Ti₂Ni₂AlSb (space group I4̄2d, #122) / r2SCAN / effective mass of electrons in the (001) plane 0.92 m_0 / electron effective mass me* along the c direction 1.1 m_0
CNAS (Ca₃Al₃NbSi₂O₁₄), Mg dopant on an Al site (Mg_{Al}), at the allowed chemical potentials that minimize its formation energy / r2SCAN with HSE06 band edges / energy of defect formation with the Fermi level at the gap centre 0.64 eV